| Formula | Space group | Case | Functional | Remark | Calculated E_g [eV] | experimental value |
|---|---|---|---|---|---|---|
| RbScTe2 | P63/mmc, no. 194 | - | HSE | - | 1.6 | - |
| RuNi2Cu2Al5 | - | thin (110)-oriented layer, about 8 Å thick (on the ordered crystal's own axes), with Pt for the outermost Al | HSE | - | 0.0 | - |
| Li2HgSnSe4 | I-42m, no. 121 | - | r2SCAN+rVV10 | - | 1.3 | Li2HgSnSe4 (Pmn21): band gap = 1.93 eV (single crystal) |
| Ta2W2Ru | C2/m, no. 12 | - | r2SCAN+SOC | - | 0.0 | - |
| Ba3Bi2TeO9 | P-3c1 | on the r2SCAN structure | PBEsol with ACBN0's U's | - | 2.8 | - |
| Pb6Sb2AsI3 | C2/m | - | r2SCAN+rVV10 | - | 0.0 | - |
| NbFeNiAl | F-43m, no. 216 | - | HSE | - | 0.0 | - |
| Na3PmEr2S6 | C2/m, no. 12 | - | HSE | 4f levels left out | 3.2 | - |